Simulation summary

* Ge2 Pd1 Pt1 [Pmn2₁, no. 31]: r²SCAN mean interband ε2 from 800 to 2500 nm 30
* Ac1 Al2 Sc1 Zn2 [P3̄m1, no. 164]: r²SCAN mean interband ε2 from 800 to 2500 nm 23
* Au1 Ba2 Sn3 [Fmmm, no. 69]: r²SCAN mean interband ε2 from 800 to 2500 nm 20
* Pt1 Ru1 Ta2 [I4/mmm, no. 139]: r²SCAN mean interband ε2 from 800 to 2500 nm 35
* Pt5 Rh4 Ti4 [I4/m, no. 87]: r²SCAN mean interband ε2 from 800 to 2500 nm 51
* Ag2 Al1 Ga1 La4 [R3̄m, no. 166]: r²SCAN mean interband ε2 from 800 to 2500 nm 41
* Ca2AlSi [P21/m]: r²SCAN mean interband ε2 from 800 to 2500 nm 9.3
* Al3 Y2 Zn1 [P6₃/mmc, no. 194]: r²SCAN mean interband ε2 from 800 to 2500 nm 32
* HfZrGe2Sb2 [P4mm]: r²SCAN mean interband ε2 from 800 to 2500 nm 15
* Ba1 Bi2 Hf1 [R3̄m, no. 166]: r²SCAN+rVV10 mean interband ε2 from 800 to 2500 nm 17
* Hf4 In3 Nb1 [P4/mmm, no. 123]: r²SCAN mean interband ε2 from 800 to 2500 nm 36
* As1 La4 S2 Sn1 [P2/m, no. 10]: r²SCAN+rVV10 mean interband ε2 from 800 to 2500 nm 8.0
* La2 Mg1 Sc1 [P4/mmm, no. 123]: r²SCAN mean interband ε2 from 800 to 2500 nm 37
* La2 P4 Pd3 Rh1 [P4̄m2, no. 115]: r²SCAN mean interband ε2 from 800 to 2500 nm 32
* C1 Se5 Ti4 [C2/m, no. 12]: r²SCAN mean interband ε2 from 800 to 2500 nm 14
* Al1 Mn2 V1 [P4/mmm, no. 123]: r²SCAN mean interband ε2 from 800 to 2500 nm 20
* Au1 Pd1 Ta3 [I4mm, no. 107]: r²SCAN mean interband ε2 from 800 to 2500 nm 34
* MoMnPt2 [P4/mmm]: r²SCAN mean interband ε2 from 800 to 2500 nm 52
* Ca1 Pd12 Y3 [P4/mmm, no. 123]: r²SCAN mean interband ε2 from 800 to 2500 nm 9.8
* Au9 Ca3 In2 [Immm, no. 71]: r²SCAN mean interband ε2 from 800 to 2500 nm 48
* Cu4 P5 Y2 [I4/mmm, no. 139]: r²SCAN mean interband ε2 from 800 to 2500 nm 25
* Al7 Ga1 La2 [P4̄m2, no. 115]: r²SCAN mean interband ε2 from 800 to 2500 nm 48
* Ni5 Sn1 Y12 [Immm, no. 71]: r²SCAN mean interband ε2 from 800 to 2500 nm 35
* Bi5 Y3 Zr1 [P6₃/mcm, no. 193]: r²SCAN+rVV10 mean interband ε2 from 800 to 2500 nm 28